## Cd<sub>8</sub>Te<sub>7</sub>Se [F-43m], In substituting for Cd, Wyckoff position 16e at (0.13, 0.13, 0.13)
HSE06 hybrid DFT results
transition level above valence band (+1/0): 1.39 eV
transition level below conduction band (+1/0): 0.01 eV

## BaP4Te2 [Pnma], interstitial H
r²SCAN+rVV10 with HSE06 band edges results
remark: further charges may be stable
transition level above valence band (+1/-1): 0.97 eV
transition level below conduction band (+1/-1): 0.74 eV

## Mg<sub>3</sub>MoN<sub>4</sub> [Pmn2<sub>1</sub>], N-on-Mo antisite
r²SCAN with HSE06 band edges results
transition level above valence band (+3/+2): 1.09 eV
transition level below conduction band (+3/+2): 3.16 eV
transition level above valence band (0/-1): 2.54 eV
transition level below conduction band (0/-1): 1.71 eV

## LiInSe2 [Pna21], Ni on Li's site
DD-RSH-CAM results
transition level above valence band (+1/0): 3.05 eV
transition level below conduction band (+1/0): 0.26 eV

## Ga2Te5 [Cmc21], I on Te's site, site 4a at 0 0.14 0.57
HSE06 hybrid DFT results
remark: further charges may be stable
transition level above valence band (+1/-1): 1.15 eV
transition level below conduction band (+1/-1): 0.09 eV

## GaAs, vacancy–H defect pair (V<sub>As</sub>–H<sub>i</sub>)
HSE06 hybrid DFT results
remark: v_As–H_i can rearrange into a lower defect
transition level above valence band (+2/0): 0.57 eV
transition level below conduction band (+2/0): 0.78 eV

## BaGe<sub>2</sub>O<sub>5</sub> [Cmce], Al substituting for Ge, Wyckoff site 8f, x = 0, y = 0.17, z = 0.82
r²SCAN with HSE06 band edges results
remark: further charges may be stable
transition level above valence band (0/-1): 1.52 eV
transition level below conduction band (0/-1): 2.39 eV

## Bi4Ta2O11 [P-1], interstitial Ta
DD-RSH-CAM results
transition level above valence band (+5/+3): 3.06 eV
transition level below conduction band (+5/+3): 1.61 eV
transition level above valence band (+3/+1): 3.64 eV
transition level below conduction band (+3/+1): 1.03 eV

## Mg<sub>2</sub>CdZn<sub>2</sub>Te<sub>5</sub> [I-4m2], F substituting for Te, Wyckoff 4f, x = 0, y = 0.5, z = 0.65
HSE06 hybrid DFT results
transition level above valence band (+1/-1): 1.80 eV
transition level below conduction band (+1/-1): 0.52 eV

## Cu<sub>4</sub>Zr<sub>7</sub>S<sub>16</sub> [R3m], F substituting for S, 9b site (0.17, 0.83, 0.26)
HSE06 hybrid DFT results
transition level above valence band (+1/0): 1.09 eV
transition level below conduction band (+1/0): 0.00 eV

## Mg<sub>3</sub>Al<sub>2</sub>Si<sub>3</sub>O<sub>12</sub> [Ia-3d], F substituting for O
HSE06 hybrid DFT results
transition level above valence band (+1/-1): 5.58 eV
transition level below conduction band (+1/-1): 1.48 eV

## La<sub>3</sub>GaO<sub>6</sub> [Cmc2<sub>1</sub>], interstitial Ga
HSE06 hybrid DFT results
remark: further charges may be stable
transition level above valence band (+3/+1): 3.08 eV
transition level below conduction band (+3/+1): 2.40 eV

## PdGeS<sub>3</sub> [C2/m], Pd-on-Ge antisite
r²SCAN+rVV10 with HSE06 band edges results
transition level above valence band (+1/0): 0.45 eV
transition level below conduction band (+1/0): 1.78 eV
transition level above valence band (0/-1): 1.13 eV
transition level below conduction band (0/-1): 1.09 eV
transition level above valence band (-1/-2): 1.94 eV
transition level below conduction band (-1/-2): 0.29 eV

## BaMg<sub>2</sub>P<sub>2</sub> [P-3m1], Ba-on-Mg antisite
r²SCAN+rVV10 with HSE06 band edges results
transition level above valence band (+1/0): 0.10 eV
transition level below conduction band (+1/0): 1.68 eV

## Ba<sub>2</sub>GeO<sub>4</sub> [P2<sub>1</sub>/c], Sb substituting for Ge
r²SCAN with HSE06 band edges results
transition level above valence band (+1/-1): 3.39 eV
transition level below conduction band (+1/-1): 2.44 eV
transition level above valence band (-1/-2): 5.20 eV
transition level below conduction band (-1/-2): 0.63 eV
transition level above valence band (-2/-3): 5.59 eV

## SrGaTaO<sub>5</sub> [C2/c], Li substituting for Sr
r²SCAN with HSE06 band edges results
transition level above valence band (0/-1): 1.21 eV
transition level below conduction band (0/-1): 4.01 eV

## MgCuP [Pnma], interstitial H
r²SCAN with HSE06 band edges results
transition level above valence band (+1/0): 0.48 eV
transition level below conduction band (+1/0): 0.01 eV

## Zn<sub>4</sub>TeSe<sub>3</sub> [R3m], Dy substituting for Zn, at (0, 0, 0.75), Wyckoff 3a
r²SCAN+rVV10 with HSE06 band edges results
remark: 4f levels left out
transition level above valence band (+1/0): 1.50 eV
transition level below conduction band (+1/0): 0.02 eV

## AuInS [P2<sub>1</sub>/c], S-on-In antisite
DD-RSH-CAM results
remark: further charges may be stable
transition level above valence band (+1/-1): 0.77 eV
transition level below conduction band (+1/-1): 0.53 eV
transition level above valence band (-1/-3): 1.26 eV
transition level below conduction band (-1/-3): 0.04 eV

## anti-K2NiF4-type Ca<sub>4</sub>Sb<sub>2</sub>O, C substituting for Sb
HSE06 hybrid DFT results
transition level above valence band (+1/0): 0.12 eV
transition level below conduction band (+1/0): 1.42 eV
transition level above valence band (0/-1): 0.53 eV
transition level below conduction band (0/-1): 1.02 eV

## diamond cubic Si [Fd-3m], Bi on Si's site next to Se on Si's site
HSE06 hybrid DFT results
transition level above valence band (+1/0): 1.01 eV
transition level below conduction band (+1/0): 0.13 eV

## Bi12TiO20 [I23], interstitial H
DD-RSH-CAM results
transition level above valence band (+1/-1): 3.53 eV
transition level below conduction band (+1/-1): 0.64 eV

## ZnZrNb<sub>2</sub>O<sub>8</sub> [P2], Nb-on-Zr antisite
DD-RSH-CAM results
transition level above valence band (+1/0): 4.29 eV
transition level below conduction band (+1/0): 1.53 eV
transition level above valence band (0/-1): 4.91 eV
transition level below conduction band (0/-1): 0.91 eV

## Cu2GaAlO4 [P-3m1], N on O's site, site 2d at 1/3 2/3 0.09
r²SCAN with HSE06 band edges results
remark: further charges may be stable
transition level above valence band (0/-1): 0.70 eV
transition level below conduction band (0/-1): 2.19 eV

## beta-Si<sub>3</sub>N<sub>4</sub>, Zr substituting for Si
HSE06 hybrid DFT results
transition level above valence band (0/-1): 4.48 eV
transition level below conduction band (0/-1): 1.29 eV

## Li<sub>4</sub>TaNb<sub>3</sub>O<sub>12</sub> [R3], N substituting for O, 9b site (0.01, 0.38, 0.97)
HSE06 hybrid DFT results
transition level above valence band (+3/+2): 2.07 eV
transition level below conduction band (+3/+2): 3.03 eV

## Ca<sub>5</sub>Ga<sub>6</sub>O<sub>14</sub> [Cmc2<sub>1</sub>], Mg substituting for Ga, 8b site (0.24, 0.1, 0.27)
HSE06 hybrid DFT results
transition level above valence band (0/-1): 0.88 eV
transition level below conduction band (0/-1): 4.03 eV

## luzonite-type InGa<sub>3</sub>As<sub>4</sub>, H in an interstitial position
DD-RSH-CAM results
transition level above valence band (+1/-1): 0.94 eV
transition level below conduction band (+1/-1): 0.19 eV

## beta-PtO<sub>2</sub> [Pnnm], Sm substituting for Pt
r²SCAN with HSE06 band edges results
remark: 4f levels left out
transition level above valence band (0/-1): 0.10 eV
transition level below conduction band (0/-1): 1.94 eV

## Sr2Zn2O2SeS [P3m1], Li on Sr's site, site 1b at 1/3 2/3 0.49
r²SCAN with HSE06 band edges results
remark: further charges may be stable
transition level above valence band (0/-1): 0.28 eV
transition level below conduction band (0/-1): 2.81 eV

## zinc-blende SiC, Co substituting for Si
r²SCAN with HSE06 band edges results
transition level above valence band (+1/0): 1.42 eV
transition level below conduction band (+1/0): 0.81 eV
transition level above valence band (0/-1): 1.84 eV
transition level below conduction band (0/-1): 0.39 eV

## CuBSe2 [Pna21], Br on Se's site, site 4a at 0.06 0.6 0.66
r²SCAN with HSE06 band edges results
transition level above valence band (+1/0): 1.36 eV
transition level below conduction band (+1/0): 1.25 eV
transition level above valence band (0/-1): 1.88 eV
transition level below conduction band (0/-1): 0.73 eV